Simulation summary

With r2SCAN, we obtain for Ga4PtIr3 in P4/mmm a NN Ir–Ga separation of 2.62 Å and a NN Pt–Ga separation of 2.73 Å.